Calculated properties

DFT-r2SCAN run on Sc4PtAgAu2 (R-3m) finished: interband contribution to ε2 at 0.5 eV = 61, interband contribution to ε2 at 0.75 eV = 46, interband contribution to ε2 at 1 eV = 22, interband contribution to ε2 at 1.25 eV = 12, interband contribution to ε2 at 1.5 eV = 8.2, interband contribution to ε2 at 2 eV = 6.5
DFT-r2SCAN run on rhombohedral intermetallic Zr₂FeCo₃ (R3̄m), (112̄3)-oriented surface finished: electron work function = 4.07 eV
r²SCAN+rVV10 run on monoclinic KGdGeSe₄ (P2₁) finished: total magnetic moment per atom = 0.00 Bohr magnetons per atom
DFT-r2SCAN run on rhombohedral indium gallium zinc oxide InGaZnO₄ (R3m), +3% [112̄0]/[11̄00] shear strain finished: energy relative to the unstrained structure = 1.924 meV atom⁻¹, shear stress component = 1.758 GPa
r²SCAN+rVV10 shifted to the HSE06 gap run on Pb2Cu2Cl7 (C2/m) finished: calculated absorption threshold measured from the band-gap energy = 0.08 eV, absorption threshold for vertical transitions at α = 10 μm⁻¹ = 1.20 eV, η_max of an ideal 0.5 μm thick solar cell (direct transitions only) = 26.7 %
DFT-PBEsol run on zinc-blende BP, uniaxially strained by +1% along [110] finished: energy relative to the unstrained structure = 1.330 meV atom⁻¹, uniaxial stress (tension positive) = 3.716 GPa
HSEsol run on rhombohedral zirconium indium carbide Zr₂InC (R3m) finished: atomic volume = 17.8 Å³/atom
DFT-r2SCAN run on monoclinic ordered CsAcSe₀.₅S₁.₅ (Pm), uniaxially strained by +0.8% along [100] finished: calculated lowest direct band-gap energy E_dir = 2.920 eV
DFT-r2SCAN run on cubic lanthanum copper nickel oxide LaCu₃Ni₄O₁₂ (Im3̄) finished: atomic volume = 9.4 Å³/atom
r²SCAN+rVV10 shifted to the HSE06 gap run on monoclinic lithium gallium bromide LiGaBr₃ (P2₁/m) finished: refractive index at 589 nm nearly normal to the ab plane = 1.99, nb(589 nm) = 2.00, refractive index at 589 nm in a direction 5° from the a axis = 2.01
DFT-r2SCAN run on TaVB4 (Immm) finished: absorption cross section per particle volume (C_abs/V) for a small sphere immersed in water, 400 to 700 nm = 20 μm²/μm³, absorption cross section per particle volume (C_abs/V) for a small sphere immersed in water, 700 to 1350 nm = 2.9 μm²/μm³
DFT-r2SCAN run on hexagonal ordered Hf₀.₅Zr₀.₅Ni₂Al (P6̄m2) finished: shortest Ni–Al bond length = 2.44 Å, shortest Hf–Ni bond length = 2.67 Å, shortest Zr–Ni bond length = 2.70 Å